Computed values

GaPSe2S2 (P222, No. 16) | r2SCAN+rVV10 | formation energy from the elements -0.38 eV per atom
ScZrGa6 (P4/mmm, No. 123) | r2SCAN | formation energy from the elements -0.51 eV per atom
AgAu2Zn (Cmmm, No. 65) | r2SCAN | formation energy from the elements -0.13 eV per atom
TaMoCo2 (P21/m) | MACE-MPA-0 (machine-learned potential) | formation energy from the elements -0.08 eV per atom
1T-titanium diselenide | PBEsol | formation energy from the elements -1.14 eV per atom
PtLi8 (I4/mmm, No. 139) | BEEF-vdW | formation energy from the elements -0.20 eV per atom
Eu(NH3)(BH4)2 (Pnma, No. 62) | r2SCAN | formation energy from the elements -0.41 eV per atom
Hf0.5Sc0.5B2 (P6/mmm), random alloy | r2SCAN | formation energy from the elements -1.00 eV per atom
Ti3WN2 (Imm2, No. 44) | WC (remark: doubtful: it includes the strain energy of another functional's geometry) | formation energy from the elements -1.16 eV per atom
Sc2Mg2AuHgZn2 (P-4m2, No. 115) | r2SCAN | formation energy from the elements -0.48 eV per atom
BiMgIn2O6 (R3, No. 146) | r2SCAN | formation energy from the elements -1.77 eV per atom
NaSr2AgCl6 (R3, No. 146) | PET-OMAD-S (machine-learned potential) | formation energy from the elements -1.94 eV per atom
monoclinic MnC2O4·2H2O | r2SCAN+U+rVV10 | formation energy from the elements -1.32 eV per atom
Dy3O4Br (Cmcm, No. 63) | r2SCAN | formation energy from the elements -3.67 eV per atom
CaV0.5Sc1.5O4 (P21/c), random alloy | r2SCAN+U | formation energy from the elements -3.53 eV per atom
Ba10CuRu4O20 (I4/m) | r2SCAN | formation energy from the elements -2.29 eV per atom
ordered GaP0.5As0.5 (C2/m, No. 12) | PET-OMAD-S (machine-learned potential) | formation energy from the elements -0.23 eV per atom
Y2Pd9Sn (P4/mmm, No. 123) | r2SCAN | formation energy from the elements -0.75 eV per atom
FeNi3 (P63/mmc, No. 194) | r2SCAN | formation energy from the elements -0.11 eV per atom
CdSiAsP (P-4), 2 + 2 superlattice | SevenNet-l3i5+D3(BJ) (machine-learned potential) | formation energy from the elements -0.14 eV per atom
Cs2Cu2PuO6 (R-3m, No. 166) | r2SCAN | formation energy from the elements -1.73 eV per atom
YRhSi (P4/nmm, No. 129) | optPBE-vdW | formation energy from the elements -0.97 eV per atom
AuGeS (Pmn21, No. 31) | r2SCAN | formation energy from the elements -0.13 eV per atom
LuSc2S3 (P-3m1, No. 164) | r2SCAN+SOC | formation energy from the elements -2.13 eV per atom